{"formula": "orthorhombic Ca3Ni4Si4 (1 0 7)", "sg": "No. 71", "case": "spin polarisation off", "xc": "GGA-PBEsol", "WF [eV]": 3.79}
{"formula": "hexagonal LaCuSn (0001)", "sg": "No. 194", "case": "terminated by CuSn over La", "xc": "r²SCAN", "WF [eV]": 4.77}